Task: estimate the DFT (r2SCAN) result for TbInO3 (P63cm) (at 600 K).
Answer: lattice thermal conductivity within one 100 nm grain (a) 3.8 W/(m K), lattice thermal conductivity within one 100 nm grain (b) 3.8 W/(m K) and lattice thermal conductivity within one 100 nm grain (c) 4.0 W/(m K)

Q: What does r2SCAN+rVV10 give for AgGaSiSe4 (I-4) (at 600 K)?
A: The lattice thermal conductivity within one 100 nm grain (a) is 0.70 W/(m K), the lattice thermal conductivity within one 100 nm grain (b) is 0.70 W/(m K) and the lattice thermal conductivity within one 100 nm grain (c) is 0.81 W/(m K).

Task: estimate the DFT (r2SCAN) result for As1 Ca2 N1 Zn1 (P2₁/m, #11) (absolute temperature 600 K).
Answer: lattice thermal conductivity within one 100 nm grain (a) 1.5 W/(m K), lattice thermal conductivity within one 100 nm grain (b) 2.2 W/(m K) and lattice thermal conductivity within one 100 nm grain (c) 1.1 W/(m K)

Q: What does DFT (r2SCAN) give for NdBi2O4I (P4/mmm) (at 600 K)?
A: The lattice thermal conductivity within one 100 nm grain (a) is 3.0 W/(m K), the lattice thermal conductivity within one 100 nm grain (b) is 3.0 W/(m K) and the lattice thermal conductivity within one 100 nm grain (c) is 0.58 W/(m K).